DFT results

LaGe3 in #63 | r²SCAN+rVV10 | total spin moment: 0.00 μB/formula unit
LaCoO2Te in #25 | LDA+U (remark: another spin order may be lower) | total spin moment: 2.79 μB/formula unit
TaNi2TeSe in #62 | r²SCAN+rVV10 | total spin moment: 0.00 μB/formula unit
Sr2RhH6 in #225 | r2SCAN | total spin moment: 0.00 μB/formula unit
barium polonide in #194 | r²SCAN+rVV10 | total spin moment: 0.00 μB/formula unit
La2Zr3Si4 in #14 | r2SCAN (remark: the magnetic order is undecided) | total spin moment: 0.56 μB/formula unit
Mg3Co5O8 in #6 | PBEsol (remark: not the ground state) | total spin moment: 14.99 μB/formula unit
P4Se4 in P21/c | r²SCAN+rVV10 | total spin moment: 0.00 μB/formula unit
sodium potassium fluorosilicate in #62 | r2SCAN | total spin moment: 0.00 μB/formula unit
Mn3Sn2Al in #65 | r2SCAN (remark: not the ground state; doubtful: two programs disagree under PBEsol) | total spin moment: 10.85 μB/formula unit
Mg2NI in #122 | r2SCAN | total spin moment: 0.00 μB/formula unit
Ca3Pd2O7 in #36 | r2SCAN | total spin moment: 0.00 μB/formula unit